DFT results

- Sr7Mn7O20 in P2/m: r2SCAN+U net magnetic moment 0.00 μB/formula unit
- Pd2CuSb in No. 225: PBE total spin moment 0.00 μB per formula unit